At the HSE06 level, magnesium zinc oxide (MgZnO₂) (I-42d, No. 122) shows a cell volume of 190.0 Å³ and a number of formula units Z of 4.
According to HISS, intermetallic V₂Ru₃ (I4/mmm, No. 139) has a cell volume (10 atoms) of 132.5 Å³.
According to PET-OMat-S (machine-learned potential), TiNbSi4 (F222) has a cell volume (24 atoms) of 347.9 Å³ and a volume per atom of 14.50 Å³.
At the HSE06 level, hafnium vanadium oxide (Hf₃V₂O₈) (P2/c, No. 13) shows a cell volume of 306.8 Å³ and a number of atoms in the cell of 26.
According to r2SCAN+rVV10, PdBrF (P3m1, No. 156) has a cell volume (Z = 3) of 179.1 Å³.
At the r2SCAN level, scandium cobalt silicide (ScCoSi) (Pnma, No. 62) shows a cell volume (Z = 4) of 172.9 Å³.
At the r2SCAN level, intermetallic CaRhNiSn₂ (I-4m2, No. 119) shows a cell volume (Z = 2) of 210.1 Å³ and a volume per atom of 21.01 Å³.
At the r2SCAN+rVV10 level, tungsten tin sulfide (WSnS₄) (P-6m2, No. 187) shows a cell volume of 120.8 Å³, a number of formula units Z of 1 and a volume per atom of 20.14 Å³.